{"compound": "rock-salt NaCl", "space_group": "Fm-3m", "system": "at 2 GPa", "method": "SCAN", "hole mass (harmonic mean over directions) [m_e]": 1.218}
{"compound": "orthorhombic ordered Ba0.5Sr0.5O2", "space_group": "Pmmn, #59", "system": "(2,2) superlattice", "method": "rSCAN", "remark": "doubtful", "hole mass (harmonic mean over directions) [m_e]": 3.025}
{"compound": "rhombohedral zinc germanium nitride", "space_group": "R-3m, #166", "system": "ε_biax = +2.4% in the (0001) plane", "method": "GGA-PBEsol", "hole mass (harmonic mean over directions) [m_e]": 0.638, "shear modulus (Hill average) [GPa]": 82.18, "Young's modulus (Hill average) [GPa]": 214.2, "elastic constant C11 [GPa]": 362.5, "elastic constant C12 [GPa]": 104.7}
{"compound": "trigonal AlBN2", "space_group": "P3m1, #156", "system": "-1.5% uniaxial deformation along [1-100]", "method": "GGA-PBE", "hole mass (harmonic mean over directions) [m_e]": 0.838, "energy relative to the unstrained cell [meV/atom]": 2.179, "uniaxial stress, positive in tension [GPa]": -5.427}
{"compound": "ZnSiN2", "space_group": "R3m", "method": "PBEsol+D3(BJ)", "hole mass (harmonic mean over directions) [m_e]": 0.573}
{"compound": "calcite-type scandium borate", "method": "LDA", "hole mass (harmonic mean over directions) [m_e]": 1.580}
{"compound": "Ce2TiO6", "space_group": "P-3m1", "method": "GGA-PBEsol", "remark": "doubtful", "hole mass (harmonic mean over directions) [m_e]": 0.994}
{"compound": "Zn2SnHfO6", "space_group": "R3", "method": "GGA-PBE", "remark": "doubtful", "hole mass (harmonic mean over directions) [m_e]": 4.828}
{"compound": "rhombohedral RbSe3Cl", "space_group": "R3m, #160", "method": "r²SCAN", "remark": "doubtful", "hole mass (harmonic mean over directions) [m_e]": 1.949}
{"compound": "rhombohedral TiSiC2", "space_group": "R3m, #160", "method": "LDA", "hole mass (harmonic mean over directions) [m_e]": 1.370}
{"compound": "rhombohedral ZnGeSn2O6", "space_group": "R3, #146", "method": "GGA-PBEsol", "hole mass (harmonic mean over directions) [m_e]": 1.878, "shear modulus (Hill average) [GPa]": 51.90, "Young's modulus (Hill average) [GPa]": 140.9, "elastic constant C11 [GPa]": 247.1, "elastic constant C12 [GPa]": 168.2, "elastic constant C13 [GPa]": 118.2}
{"compound": "tetragonal YScIn2N4", "space_group": "I-4m2, #119", "method": "r²SCAN", "remark": "doubtful", "hole mass (harmonic mean over directions) [m_e]": 0.818}
{"compound": "cubic ordered Al0.75In0.25Sb", "space_group": "P-43m, #215", "method": "LDA", "hole mass (harmonic mean over directions) [m_e]": 0.152, "energy of mixing from AlSb and InSb in the F-43m structure [meV/atom]": 5.420}
{"compound": "zinc-blende InP", "space_group": "F-43m", "system": "+3% uniaxial strain along [001], other dimensions held", "method": "GGA-PBE", "remark": "doubtful: the gap is so narrow that the bands may be inverted", "hole mass (harmonic mean over directions) [m_e]": 0.057, "observed": "unstrained InP (zincblende, F-43m): hole mass = 0.6 m_e"}
{"compound": "tetragonal B2NP", "space_group": "I-42d, #122", "system": "ε_biax = +1.5% in the (110) plane", "method": "rVV10", "hole mass (harmonic mean over directions) [m_e]": 0.640}
{"compound": "alpha-quartz beryllium fluoride", "method": "GGA-PBEsol", "remark": "doubtful", "hole mass (harmonic mean over directions) [m_e]": 6.060, "Poisson's ratio (Hill average)": 0.077, "observed": "BeF2 (amorphous): Poisson's ratio = 0.147 (298 K)"}
{"compound": "monoclinic In3GaAl2N6", "space_group": "Cm, #8", "system": "ε_biax = +1% in the (100) plane", "method": "GGA-PBE", "hole mass (harmonic mean over directions) [m_e]": 0.337, "energy relative to the unstrained cell [meV/atom]": 2.040, "mean in-plane stress, positive in tension [GPa]": 2.530}
{"compound": "triclinic ScInSiGeO7", "space_group": "P1, #1", "method": "r²SCAN", "hole mass (harmonic mean over directions) [m_e]": 2.156}
{"compound": "monoclinic ordered Mg0.5Cd0.25Zn0.25S", "space_group": "Cm, #8", "method": "LDA", "hole mass (harmonic mean over directions) [m_e]": 0.500}
{"compound": "Sc2Se2Te", "space_group": "R3m", "method": "rev-vdW-DF2", "remark": "doubtful: the gap is so narrow that the bands may be inverted", "hole mass (harmonic mean over directions) [m_e]": 0.380}
{"compound": "hexagonal ordered Sn1.5Ge1.5N4", "space_group": "P-6, #174", "method": "GGA-PBEsol", "remark": "doubtful", "hole mass (harmonic mean over directions) [m_e]": 1.760}
{"compound": "rhombohedral ordered Sc0.5In0.5N", "space_group": "R-3m, #166", "method": "PW91", "hole mass (harmonic mean over directions) [m_e]": 0.414}
{"compound": "zinc-blende CdTe", "space_group": "F-43m", "system": "-3% uniaxial strain along [111]", "method": "GGA-PBE", "hole mass (harmonic mean over directions) [m_e]": 0.181, "observed": "unstrained CdTe (zincblende, F-43m): hole mass = 0.66 m_e (77 K)"}
{"compound": "cubic boron nitride", "system": "ε_biax = +3% in the (110) plane", "method": "GFN1-xTB (tight binding)", "hole mass (harmonic mean over directions) [m_e]": 0.796, "energy relative to the unstrained cell [meV/atom]": 31.24, "mean in-plane stress, positive in tension [GPa]": 26.81}
{"compound": "HfSnO4", "space_group": "P2/c", "method": "rSCAN", "hole mass (harmonic mean over directions) [m_e]": 2.109}
{"compound": "Li3Sb", "space_group": "Fm-3m", "system": "-0.8% biaxial strain in the (001) plane", "method": "GGA-PBEsol", "hole mass (harmonic mean over directions) [m_e]": 0.276, "energy relative to the unstrained cell [meV/atom]": 0.283, "mean in-plane stress, positive in tension [GPa]": -0.354}
{"compound": "cubic cesium calcium hydride", "space_group": "Pm-3m, #221", "method": "GLLB-SC", "remark": "doubtful", "hole mass (harmonic mean over directions) [m_e]": 1.078}
{"compound": "Na2SnBr3I3", "space_group": "Fmm2", "method": "r²SCAN", "remark": "doubtful", "hole mass (harmonic mean over directions) [m_e]": 1.201}
{"compound": "monoclinic C2SiN4", "space_group": "Cc, #9", "system": "sheared by +1.5% between the [010] and [001] axes", "method": "GGA-PBE", "remark": "doubtful", "hole mass (harmonic mean over directions) [m_e]": 1.131}
{"compound": "cubic zinc sulfide", "space_group": "F-43m, #216", "system": "using the ZnSe cell parameters", "method": "GLLB-SC", "hole mass (harmonic mean over directions) [m_e]": 0.400, "observed": "unstrained ZnS (zincblende, F-43m): hole mass = 0.59 m_e (300 K)"}
{"compound": "tetragonal AlB2N3", "space_group": "I-4m2, #119", "system": "ε_biax = -1% in the (100) plane", "method": "LDA", "remark": "doubtful", "hole mass (harmonic mean over directions) [m_e]": 0.830}
{"compound": "cubic rubidium telluride", "method": "GGA-PBE", "remark": "doubtful", "hole mass (harmonic mean over directions) [m_e]": 2.393}